First-principles data

CaCr2O7 (calcium bichromate) (space group P21, #4) | r2SCAN | theoretical non-polar reference's band gap: 2.59 eV
hexagonal calcium monoaluminate | r2SCAN | theoretical non-polar reference's band gap: 4.85 eV
CaFe4(PO4)4 (space group P1, #1) | r2SCAN+U | theoretical non-polar reference's band gap: 1.63 eV